Crystal  Symmetry  System  Functional  Result
InTe  Fm3̄m  -  LDA  mean density of states in a window of roughly ±0.4 eV centred on EF 0.450 states/eV per atom
Bi₂Y₄SbSe  P2/m  -  r2SCAN+rVV10  density of states at the Fermi level with spin-orbit coupling 0.27 per eV per atom
KMnCO₃F  P6̄c2  -  r2SCAN+U and HSE06  frequency of the most intense IR-active phonon 1446 cm-1; IR intensity of the most intense mode 2653 km/mol; total integrated IR intensity 3714 km/mol; ωLO,max 1542 cm-1
C₈H₄F₃N  P2₁/c  N vacancy (V_N), in equilibrium with the phases into which the crystal would decompose  r2SCAN+rVV10 with HSE06 band edges  energy of defect formation with the Fermi level at the gap centre 3.04 eV